{"compound": "La₃Bi₇", "system": "slab cut parallel to the (010) plane, ~13 Å thick, outermost Bi replaced by As", "method": "rev-vdW-DF2", "vacuum work function [eV]": 3.38}
{"compound": "Ba₁₂Pd₅Au", "space_group": "C2/m, #12", "system": "(001) facet, terminated by 3 Ba, with Pd₂Au beneath", "method": "r2SCAN+rVV10", "vacuum work function [eV]": 2.53}
{"compound": "Sc3Rh", "space_group": "Pnma", "system": "(010) surface, 12.6 Å film", "method": "vdW-DF2", "vacuum work function [eV]": 2.33}
{"compound": "Ni₄Zn", "space_group": "I4/m, #87", "system": "(110) facet, d_slab = 11.7 Å", "method": "vdW-DF2", "vacuum work function [eV]": 4.42}
{"compound": "Fe₅CoNi₄", "space_group": "P4/mmm, #123", "system": "(110) facet, d_slab = 3.5 Å", "method": "DFT-HSE06", "vacuum work function [eV]": 4.29}
{"compound": "MgPdAgGa", "space_group": "F4̄3m, #216", "system": "(111) facet, Mg-terminated, with Pd beneath", "method": "DFT-r2SCAN", "vacuum work function [eV]": 3.34}
{"compound": "Er₂CuGa", "space_group": "P4/mmm, #123", "system": "(111) facet", "method": "DFT-r2SCAN", "vacuum work function [eV]": 3.51}
{"compound": "V₂CoPd", "space_group": "P4/mmm, #123", "system": "(110) facet, d_slab = 3.7 Å", "method": "WC", "vacuum work function [eV]": 4.22}
{"compound": "ZrGa₂", "space_group": "Cmmm, #65", "system": "(110) facet, terminated by a half layer of Ga, with Ga and Zr beneath", "method": "DFT-r2SCAN", "vacuum work function [eV]": 4.53}
{"compound": "Ta₂PtPd₄", "space_group": "C2/m, #12", "system": "(001) facet, d_slab = 12.6 Å", "method": "TM", "vacuum work function [eV]": 4.70}
{"compound": "Pd₆NiIn₅", "space_group": "Immm, #71", "system": "(001) facet, d_slab = 12.9 Å", "method": "DFT (LDA)", "vacuum work function [eV]": 4.54}
{"compound": "Co₂Cu₅", "space_group": "Immm, #71", "system": "(100) facet, d_slab = 3.7 Å", "method": "r2SCAN+rVV10", "vacuum work function [eV]": 4.42}